Calculated properties

Task: estimate the r2SCAN result for the Ir-Co compound Ir4Co (I4/m, #87).
Answer: theoretical band gap 0.00 eV

Q: What does HSE06 give for C18H16ClN2OP (P-1, #2)?
A: The theoretical band gap is 3.71 eV.

Task: estimate the HSE06 result for SrTiIrO6 (P312).
Answer: theoretical band gap 2.10 eV

Q: What does PBE0 give for SnZnAg2STe3 (Cm, #8) (biaxial ε∥ = -2%, (001) plane)?
A: The theoretical band gap is 1.08 eV.

Task: estimate the LDA result for PbAl2ZrO6 (lead aluminum zirconium oxide) (R32, #155).
Answer: theoretical band gap 2.20 eV

Q: What does r2SCAN give for the Sc-Pt-Sn compound ScPt6Sn (Fm-3m, #225)?
A: The theoretical band gap is 0.00 eV.

Q: What does r2SCAN give for Au4Sb (Imma)?
A: The theoretical band gap is 0.00 eV.

Q: What does r2SCAN give for Sc6Ti6Ta4C15 (scandium titanium tantalum carbide) (Im-3m, #229)?
A: The theoretical band gap is 0.00 eV.

Q: What does HSE06 give for Nb2VSe4 (C2/m)?
A: The theoretical band gap is 0.00 eV.

Task: estimate the r2SCAN result for Mg8Pt6Sb (magnesium platinum antimonide) (R-3, #148).
Answer: theoretical band gap 0.00 eV

Task: estimate the LDA result for SnSiSSe3 (P2_1/m, #11).
Answer: theoretical band gap 0.51 eV

Q: What does HSE06 give for Hg2Ag2P2Se5S3 (P1, #1)?
A: The theoretical band gap is 1.98 eV.